Calculated properties

Formula; Method; Remark; k_min(300 K) in the Cahill-Pohl model [W m⁻¹ K⁻¹]; Cahill-Pohl minimum thermal conductivity at high temperature [W m⁻¹ K⁻¹]; Longitudinal acoustic (LA) sound velocity v_LA [km/s]; Transverse sound speed c_T [km/s]
a-GeTeSe (atomic ratio Ge:Te:Se = 30:9:61); r²SCAN+rVV10; "a learned potential made the glass; its conductivities tend to be high"; 0.25; 0.25; 2.18; 1.18
a-Zn28.9Si9.6Ga5.3O56.1; r²SCAN+rVV10; a learned potential made the glass; 0.99; 1.1; 5.35; 2.70
an amorphous solid of 55.0% N, 45.0% Si by atoms, at 2.8 g/cm³; r²SCAN+rVV10; a learned potential made the glass; 1.5; 2.3; 9.81; 5.95
a-La–Hf–Al–Zr–O–N (10.8 at.% La, 9.7 at.% Hf, 8.9 at.% Al, 7.8 at.% Zr, 59 at.% O and 3.8 at.% N); r²SCAN+rVV10; a learned potential made the glass; 0.91; 1.0; 5.13; 2.64
a-Si:H (95 at.% Si and 5 at.% H, 2.312 g/cc); r²SCAN+rVV10; a learned potential made the glass; 1.1; 1.3; 7.70; 4.40
a-Si25.5Al9.4O65.1; r²SCAN+rVV10; a learned potential made the glass; 1.1; 1.3; 6.15; 3.57
a-Sn15.1Zn14.3In10.4O60.2; r²SCAN+rVV10; a learned potential made the glass; 0.93; 1.0; 4.99; 2.55
a-Al23.5Si11.9Ti1.9O62.8; r²SCAN+rVV10; a learned potential made the glass; 1.3; 1.5; 6.89; 3.84
a-GaGeTeSe (atomic ratio Ga:Ge:Te:Se = 17:14:12:57); r²SCAN+rVV10; "a learned potential made the glass; its conductivities tend to be high"; 0.29; 0.30; 2.41; 1.34
a-Hf24.8Ba6.4Ti4.3O64.5; r²SCAN+rVV10; a learned potential made the glass; 0.78; 0.85; 4.39; 2.22
a-Ga32.1Zr6.6O61.3; r²SCAN+rVV10; a learned potential made the glass; 1.1; 1.2; 5.62; 2.92
a-SiN0.471 (2.447 g/cc); r²SCAN+rVV10; a learned potential made the glass; 1.2; 1.6; 8.32; 5.01